When SnCs3Cl7 (P4/mbm) is calculated with r²SCAN+rVV10, the 5p orbital population per Cs atom (occupied states) is 6.0, the cesium 5p band centre (filled states only, valence band top at zero) is -6.38 eV, the 5s orbital population per Sn atom (occupied states) is 1.0, the tin 5s band centre (filled states only, valence band top at zero) is -8.48 eV, the 5p orbital population per Sn atom (occupied states) is 1.8 and the 3p orbital population per Cl atom (occupied states) is 5.6.
We ran DFT (r2SCAN) on RhIrV3 (Cmmm) and found that its mean bond length at the Ir site for 4-fold coordination is 2.522 Å.
We ran r²SCAN+rVV10 on PbTe(100) with a NiSi(001) overlayer and found that its shortest interfacial contact distance is 2.63 Å.
We ran r²SCAN+rVV10 shifted to the HSE06 gap on C24H12B2N4S4 (P-1) and found that its static refractive index n(0) is 2.21, its ε_inf is 4.89, its Δn (long-wavelength limit) is 1.179, its 589 nm birefringence is 2.283, its direct absorption onset at α = 1 μm⁻¹ is 1.34 eV and its calculated onset energy in excess of the band gap E_g is 0.26 eV.
When Ga4Al2P3As3 (P-4m2) (+4.5% uniaxial strain along [100], other dimensions held) is calculated with DFT (PBEsol), the lowest zone-centre optic mode frequency (negative when imaginary) is 57.25 cm-1.
We ran r²SCAN+rVV10 on CuC4N10H10Cl2 (P-1) and found that its Θ_CW is -0.75 K.
We ran hybrid DFT (HSE06) on NaSrAs (P-62m) and found that its ε_inf is 7.30, its real part of the refractive index is 2.70, its birefringence magnitude is 0.011, its sub-bandgap reflectance is 0.211 and its electronic part of the polarisability (α_el) is 12.9 Å³ per formula unit.
When IrY2O6 (P321) is calculated with DFT (r2SCAN), the maximum on-site magnetic moment is 1.18 Bohr magnetons, the saturation magnetic polarisation J_s is 0.00 T and the energetic preference for ferromagnetism over the lowest-lying alternative ordering is -33 meV per magnetic atom.
We ran DFT (r2SCAN) on strontium tantalum oxynitride (Cc) and found that its second-order elastic constant C11 is 333 GPa, its second-order elastic constant C12 is 93.4 GPa, its second-order elastic constant C13 is 90.7 GPa, its second-order elastic constant C22 is 321 GPa, its second-order elastic constant C23 is 72.7 GPa and its second-order elastic constant C33 is 275 GPa.
We ran r²SCAN+rVV10 with HSE06 band edges on In on Cd's site in Cu2CdSnTe4 (I-42m) (in the growth that favours it most) and found that its formation energy (E_F = E_g/2) is 0.31 eV.
We ran DFT (r2SCAN) on Ir3Si7 (Im-3m) and found that its m_e* (DOS) is 0.50 m_e, its 300 K effective density of conduction-band states N_C is 8.8e+18 cm^-3, its energy offset of the second conduction band from the first is 0.57 eV, its effective mass of a hole (m*_h) is 0.35 m_e, its hole DOS effective mass is 1.8 m_e and its effective valence band density of states (300 K) is 6.1e+19 cm^-3.
We ran DFT (r2SCAN) on a neutral O vacancy (VO) in Ge2OF4 (Cc) (supercell size: 28 atoms) and found that its calculated largest energy gap near the Fermi level is 3.915 eV and its calculated ε(lowest unoccupied) − ε(highest occupied) is 3.915 eV.